AuCuSi2 (P2/m, no. 10), neutral Au-on-Si antisite defect, 32-atom supercell, referenced to the pure elements by r2SCAN => energy of formation 0.68 eV
β-V3S, neutral vanadium vacancy defect, Wyckoff position 8h (0.6, 0.25, 0), in the V-rich limit by r2SCAN => energy of formation 1.04 eV
Y5RhAu4 (P4/mmm, no. 123), neutral Y vacancy defect (site 2 of 3), 40-atom supercell, referenced to the pure elements by MS0 (remark: doubtful: it includes the strain energy of another functional's geometry) => energy of formation 2.78 eV
SrInBi2 (P4/mmm), neutral Sr-on-In antisite, 32-atom cell, from the pure elements by HSE06 (remark: doubtful: it includes the strain energy of another functional's geometry) => energy of formation -1.27 eV
In4Al2P5Sb (P1), neutral In vacancy (site 3 of 4), 48-atom cell, from the pure elements by PET-OMAD-S (machine-learned potential) => energy of formation 3.69 eV
TbTiSi (P4/nmm, no. 129), neutral Si-on-Ti antisite defect, 24-atom supercell, referenced to the pure elements by PBEsol => energy of formation -0.21 eV
Bi2OS2 (Cmc21, no. 36), neutral S vacancy defect (9-fold site), 30-atom supercell, referenced to the pure elements by r2SCAN+SOC (remark: doubtful: it includes the strain energy of another functional's geometry) => energy of formation 1.84 eV
Si3CGe2 (Cm), neutral Si vacancy (site 1 of 3), 36-atom cell, from the pure elements by PET-OMat-S (machine-learned potential) => energy of formation 3.08 eV
WSTe, neutral S-on-W antisite defect (6-fold site) in a sheet, 36-atom supercell, referenced to the pure elements by optB86b-vdW (remark: doubtful: it includes the strain energy of another functional's geometry) => energy of formation 4.36 eV
AgCdInSe3 (Cm, no. 8), neutral Ag vacancy defect, Ag-rich by r2SCAN+rVV10 => energy of formation 0.52 eV
LaAgCuGe2 (I-4m2, no. 119), neutral La vacancy defect, 25-atom supercell, referenced to the pure elements by r2SCAN => energy of formation 4.65 eV
Bi10Te3 (R-3m, no. 166), neutral Bi vacancy defect, Bi-rich by r2SCAN+rVV10 => energy of formation 0.30 eV
CuMg3O4 (Cmmm, no. 65), neutral Mg vacancy defect, 2b lattice site, (x, y, z) = (0.5, 0, 0), Mg-rich chemical potential limit by r2SCAN => energy of formation 4.80 eV
Sc3As2 (Pnma, no. 62), neutral As vacancy defect (7-fold site), 40-atom host supercell, As-rich regime by PET-OMat-S (machine-learned potential) => energy of formation 3.97 eV
Ba3Ge4 (Cmmm, no. 65), neutral Ge vacancy defect, Wyckoff 8p, x = 0.14, y = 0.3, z = 0, Ge-rich growth by r2SCAN => energy of formation 1.17 eV
Ga7As5Sb2 (P1, no. 1), neutral Ga-on-Sb antisite defect (site 1 of 2), 28-atom supercell, referenced to the pure elements by PET-OMat-S (machine-learned potential) => energy of formation 1.11 eV